Computed values

Q: What does DFT (r2SCAN) give for orthorhombic Sc₃MnGa₂ (Cmmm)?
A: The elastic constant C11 is 152 GPa, the elastic constant C12 is 16.6 GPa, the elastic constant C13 is 69.3 GPa, the elastic constant C22 is 155 GPa, the elastic constant C23 is 63.8 GPa and the elastic constant C33 is 100 GPa.

Task: estimate the r2SCAN+U result for trigonal InGaVF₆ (P312) (300 K).
Answer: median heat-carrier speed in the least thermally conductive direction 1.1 km s⁻¹ and κ-weighted median phonon lifetime for transport along the least conductive direction 3.2 ps

Task: estimate the DFT (r2SCAN) result for tetragonal Ta₃Rh (P4/mmm).
Answer: electric field gradient (EFG) V_zz at rhodium nuclei -9.92 ×10²¹ V/m² and (V_xx − V_yy)/V_zz at the Rh site 0.00

Task: estimate the DFT (r2SCAN) result for orthorhombic LaF₃ (Pmmn).
Answer: mean Bader basin volume V_Bader of La 16.8 Å³ and mean Bader basin volume V_Bader of F 11.3 Å³